Calculated properties

DFT (r2SCAN) predicts that MnThN3 (Pm-3m) has a volume of 11.1 Å³ per atom.
DFT (r2SCAN) gives Gd7Pd3 (P63mc) a formation energy of -0.54 eV per atom.
vdW-DF-cx gives BiClF2 (R3m) a calculated band gap of 4.31 eV.
the Bethe-Salpeter equation (on r²SCAN's bands) gives SO2 (Aea2) a binding energy of the lowest singlet exciton by the Bethe-Salpeter equation of 3.408 eV, a height of the first bright exciton above the lowest singlet of 0.000 meV, a separation of the lowest singlet from the first that isn't dark of 0.000 meV and a height of the lowest singlet exciton above the lowest triplet of 1164.5 meV.
DFT (PBEsol) predicts that face-centered cubic Li has a density of states within about 0.4 eV of the Fermi level of 0.489 states/eV per atom, a shear modulus (Hill average) of 5.73 GPa, a Young's modulus (Hill average) of 15.13 GPa, an elastic constant C11 of 16.41 GPa, an elastic constant C12 of 12.73 GPa and an elastic constant C44 of 11.68 GPa. When Li (Im-3m) is measured, the shear modulus is 4.24 GPa. When Li (bcc, Im-3m) is measured, the Young's modulus is 11.7 GPa.
hybrid DFT (HSE06) gives K4MgTe3O12 (R-3m) a calculated band gap of 0.00 eV.
r²SCAN+rVV10 gives Cs4Sn5 (I4) a net magnetic moment of 0.00 μB per atom.
DFT (r2SCAN) predicts that Zr3MoC4 (R-3m) has a formation energy of -0.73 eV per atom.
DFT (r2SCAN) predicts that HoTl2In4 (Cmmm) (remark: 4f moments left out) has a net magnetic moment of 0.00 μB per atom.
LDA (VWN) predicts that CrB-type WB has a density of states within about 0.2 eV of the Fermi level of 0.402 states/eV per atom and a mean Fermi velocity of 6.554 10⁵ m/s.
r²SCAN+rVV10 predicts that AgTeSe (P-3m1) has a width of the hyperbolic range of photon energy of 0.00 eV, a chroma C* of 2, a lightness L* of 93, a redness a* of -1, a yellowness b* of -2 and a least plasma energy over polarisations of 4.70 eV.
phonons alone in PBEsol, at 300 K gives TaMoSe2S2 (P-6m2) a mean free path of electrons at 300 K of 2.8 nm.